| formula | symmetry | functional | result |
|---|---|---|---|
| tetragonal BaSrCu2S2F2 | P4mm | DFT-r2SCAN | minimum copper–sulfur bond distance d_min 2.41 angstrom; minimum strontium–fluorine bond distance d_min 2.46 angstrom; minimum barium–fluorine bond distance d_min 2.61 angstrom |
| monoclinic TlHoSiS4 | P21/m | r²SCAN+rVV10 | minimum silicon–sulfur bond distance d_min 2.10 angstrom; minimum holmium–sulfur bond distance d_min 2.73 angstrom; minimum thallium–sulfur bond distance d_min 3.13 angstrom |
| monoclinic Cd2Si2AsP3 | C2 | DFT-r2SCAN | minimum silicon–phosphorus bond distance d_min 2.26 angstrom; minimum silicon–arsenic bond distance d_min 2.35 angstrom; minimum cadmium–phosphorus bond distance d_min 2.56 angstrom |
| Tl3ErSc2Te6 | C2/m | r²SCAN+rVV10 | minimum scandium–tellurium bond distance d_min 2.95 angstrom; minimum erbium–tellurium bond distance d_min 3.03 angstrom; minimum thallium–tellurium bond distance d_min 3.38 angstrom |
| orthorhombic Cs3(O2)2 | Fdd2 | r²SCAN+rVV10 | distance between nearest oxygen atoms 1.41 angstrom; minimum cesium–oxygen bond distance d_min 2.90 angstrom |
| orthorhombic TiCr2Si6 | C222 | DFT-r2SCAN | minimum chromium–silicon bond distance d_min 2.44 angstrom; distance between nearest silicon atoms 2.45 angstrom; minimum titanium–silicon bond distance d_min 2.52 angstrom |
| C4H3NO4S4 | P21/c | r²SCAN+rVV10 | minimum hydrogen–oxygen bond distance d_min 1.01 angstrom; minimum carbon–hydrogen bond distance d_min 1.08 angstrom; distance between nearest carbon atoms 1.38 angstrom; minimum oxygen–sulfur bond distance d_min 1.45 angstrom; minimum nitrogen–sulfur bond distance d_min 1.60 angstrom; minimum carbon–sulfur bond distance d_min 1.69 angstrom |
| tetragonal Sc3Rh5B2 | P4/mbm | DFT-r2SCAN | minimum rhodium–boron bond distance d_min 2.18 angstrom; minimum scandium–rhodium bond distance d_min 2.70 angstrom; minimum scandium–boron bond distance d_min 2.71 angstrom |
| tetragonal PuIn2Bi | P4/mmm | r²SCAN+rVV10 | distance between nearest indium atoms 3.28 angstrom; minimum plutonium–bismuth bond distance d_min 3.28 angstrom |
| TiRu5Al4 | P4/mmm | DFT-r2SCAN | minimum ruthenium–aluminum bond distance d_min 2.58 angstrom; minimum titanium–ruthenium bond distance d_min 2.61 angstrom |
| orthorhombic TlCuSb2S4 | Cmcm | DFT-r2SCAN | minimum copper–sulfur bond distance d_min 2.26 angstrom; minimum antimony–sulfur bond distance d_min 2.72 angstrom; minimum thallium–sulfur bond distance d_min 3.15 angstrom |
| tetragonal Mg4NiAg | P4/mmm | DFT-r2SCAN | minimum magnesium–nickel bond distance d_min 2.66 angstrom; minimum magnesium–silver bond distance d_min 2.83 angstrom |
| monoclinic Sb2Se3 | P21/m | r²SCAN+rVV10 | minimum antimony–selenium bond distance d_min 2.61 angstrom |
| CaSn2P2 | R-3m | r²SCAN+rVV10 | minimum tin–phosphorus bond distance d_min 2.69 angstrom; minimum calcium–phosphorus bond distance d_min 2.94 angstrom |
| cubic Rh3Te4 | Fd-3m | DFT-r2SCAN | minimum rhodium–tellurium bond distance d_min 2.54 angstrom |
| tetragonal SrPd2GaSb | P4/nmm | DFT-r2SCAN | minimum palladium–gallium bond distance d_min 2.53 angstrom; minimum palladium–antimony bond distance d_min 2.66 angstrom; minimum strontium–antimony bond distance d_min 3.42 angstrom |
| monoclinic Rb2DyBiSe4 | P2/m | r²SCAN+rVV10 | minimum dysprosium–selenium bond distance d_min 2.88 angstrom; minimum bismuth–selenium bond distance d_min 2.95 angstrom; minimum rubidium–selenium bond distance d_min 3.38 angstrom |
| Ba2UCd2As4 | C2/m | r²SCAN+rVV10 | minimum cadmium–arsenic bond distance d_min 2.65 angstrom; minimum uranium–arsenic bond distance d_min 2.92 angstrom; minimum barium–arsenic bond distance d_min 3.37 angstrom |
| tetragonal V2Ir9Cu | P4/mmm | DFT-r2SCAN | minimum vanadium–iridium bond distance d_min 2.60 angstrom; distance between nearest iridium atoms 2.67 angstrom; minimum iridium–copper bond distance d_min 2.69 angstrom |
| monoclinic C18N2S2Br2F10 | P21/c | r²SCAN+rVV10 | minimum carbon–nitrogen bond distance d_min 1.31 angstrom; minimum carbon–fluorine bond distance d_min 1.33 angstrom; distance between nearest carbon atoms 1.38 angstrom; minimum carbon–sulfur bond distance d_min 1.72 angstrom; minimum carbon–bromine bond distance d_min 1.86 angstrom |
| orthorhombic Rb3K4O2I3 | Immm | r²SCAN+rVV10 | minimum potassium–oxygen bond distance d_min 2.54 angstrom; minimum rubidium–oxygen bond distance d_min 2.74 angstrom; minimum potassium–iodine bond distance d_min 3.54 angstrom; minimum rubidium–iodine bond distance d_min 3.70 angstrom |
| monoclinic YNi2B2 | C2/c | DFT-r2SCAN | distance between nearest boron atoms 1.76 angstrom; minimum nickel–boron bond distance d_min 2.01 angstrom; minimum yttrium–boron bond distance d_min 2.69 angstrom |
| hexagonal Sc3CoGa3Sn2 | P-62m | DFT-r2SCAN | minimum cobalt–gallium bond distance d_min 2.55 angstrom; minimum scandium–cobalt bond distance d_min 2.58 angstrom; minimum gallium–tin bond distance d_min 2.80 angstrom |
| ScMo13P9 | P-6m2 | DFT-r2SCAN | minimum molybdenum–phosphorus bond distance d_min 2.38 angstrom; minimum scandium–phosphorus bond distance d_min 2.84 angstrom |